{"compound": "skutterudite Co2Ge3S3", "space_group": "R-3, rhombohedral", "method": "r²SCAN", "barycentre of the filled part of the S 3p band referenced to the valence band edge E_v [eV]": -4.55}
{"compound": "PuBaCl6", "space_group": "R-3, rhombohedral", "method": "r2SCAN+U", "barycentre of the filled part of the Cl 3p band referenced to the valence band edge E_v [eV]": -1.28}
{"compound": "Cd2TlNaBr6", "space_group": "C2/c, monoclinic", "method": "r2SCAN+rVV10", "barycentre of the filled part of the Br 4p band referenced to the valence band edge E_v [eV]": -1.82}
{"compound": "K2SnAsH", "space_group": "P21/m", "method": "r2SCAN+rVV10", "barycentre of the filled part of the As 4s band referenced to the valence band edge E_v [eV]": -10.07, "As 4p electron count per atom (filled states)": 4.1, "barycentre of the filled part of the As 4p band referenced to the valence band edge E_v [eV]": -1.81, "H 1s electron count per atom (filled states)": 1.2, "barycentre of the filled part of the H 1s band referenced to the valence band edge E_v [eV]": -4.70}
{"compound": "ZrCrAgSe4", "space_group": "Imma, orthorhombic", "method": "r²SCAN", "barycentre of the filled part of the Se 4p band referenced to the valence band edge E_v [eV]": -2.97}
{"compound": "GaBaSb", "space_group": "P3m1, trigonal", "method": "r2SCAN+rVV10", "barycentre of the filled part of the Sb 5s band referenced to the valence band edge E_v [eV]": -9.43, "Sb 5p electron count per atom (filled states)": 3.9, "barycentre of the filled part of the Sb 5p band referenced to the valence band edge E_v [eV]": -2.67}
{"compound": "AcHI2", "space_group": "R3m, rhombohedral", "method": "r2SCAN+rVV10", "barycentre of the filled part of the I 5p band referenced to the valence band edge E_v [eV]": -1.16}
{"compound": "ZrCs2I4Cl2", "space_group": "C2/m, monoclinic", "method": "r2SCAN+rVV10", "barycentre of the filled part of the Cl 3p band referenced to the valence band edge E_v [eV]": -2.52}
{"compound": "Na2SnHBr5", "space_group": "Cmc21", "method": "r2SCAN+rVV10", "barycentre of the filled part of the Br 4p band referenced to the valence band edge E_v [eV]": -2.45}
{"compound": "PuZnKS3", "space_group": "Cmcm, orthorhombic", "method": "r2SCAN+rVV10", "barycentre of the filled part of the Pu 5f band referenced to the valence band edge E_v [eV]": -0.72, "S 3p electron count per atom (filled states)": 4.8, "barycentre of the filled part of the S 3p band referenced to the valence band edge E_v [eV]": -3.16}
{"compound": "Hg3Tl2Se4", "space_group": "C2/c, monoclinic", "method": "r2SCAN+rVV10", "barycentre of the filled part of the Se 4p band referenced to the valence band edge E_v [eV]": -2.00}